r2SCAN predicts that Zr$_{5}$GeSb$_{3}$ (space group P6$_{3}$/mcm) has a unit cell volume (Z = 2) of 381.6 Å³.

r2SCAN gives YbHfO3 (space group R3c) a unit cell volume (hexagonal axes) of 392.4 Å³ and a number of atoms in the cell of 30.

PET-OMAD-S (machine-learned potential) gives boron nitride (BN) (space group F$\bar{4}$3m) a unit cell volume (Z = 4) of 46.85 Å³ and a volume per atom of 5.856 Å³.

r2SCAN gives half-Heusler TaRuSb a unit cell volume (Z = 4) of 233.0 Å³ and a volume per atom of 19.42 Å³.

PBE predicts that Cd3Mg5S5Se3 (space group Cm) has a unit cell volume (32 atoms) of 816.0 Å³.

r2SCAN predicts that Au$_{2}$Re$_{3}$Se$_{6}$ (space group C2/c) has a unit cell volume (Z = 8) of 2174 Å³.

SevenNet-0 (machine-learned potential) gives hexagonal lanthanum oxide (space group P$\bar{3}$m1) a unit cell volume of 83.08 Å³, a number of atoms in the cell of 5 and a volume per atom of 16.62 Å³.

PBEsol gives Be$_{3}$ZnCd$_{2}$Se$_{3}$Te$_{3}$ (space group P31m) a unit cell volume of 288.2 Å³, a number of formula units Z of 1 and a volume per atom of 24.02 Å³.

PET-OMAD-S (machine-learned potential) gives NbRu3 (space group P63/mmc) a unit cell volume (8 atoms) of 114.0 Å³ and a volume per atom of 14.25 Å³.

r2SCAN+U predicts that lithium iron(III) oxide (LiFeO$_{2}$) (space group Pnma) has a unit cell volume of 142.4 Å³, a number of formula units Z of 4 and a volume per atom of 8.900 Å³.

r2SCAN gives LaSc$_{2}$Zr (space group Pmmm) a unit cell volume of 108.0 Å³ and a number of atoms in the cell of 4.

PET-OMAD-S (machine-learned potential) gives AuIn$_{2}$Sn$_{2}$ (space group Fmm2) a unit cell volume (20 atoms) of 475.8 Å³ and a volume per atom of 23.79 Å³.

r2SCAN predicts that TaTiMoPd (space group P4mm) has a unit cell volume of 64.80 Å³ and a number of formula units Z of 1.

LDA predicts that NaBeAs (space group P6$_{3}$/mmc) has a unit cell volume (6 atoms) of 106.0 Å³ and a volume per atom of 17.66 Å³.

r2SCAN predicts that La$_{2}$AlGaO$_{6}$ (space group P2$_{1}$/c) has a unit cell volume of 226.9 Å³ and a number of formula units Z of 2.

PET-OMat-S (machine-learned potential) predicts that In$_{2}$PAs (space group R$\bar{3}$m) has a unit cell volume (hexagonal axes) of 681.8 Å³ and a number of formula units Z of 6.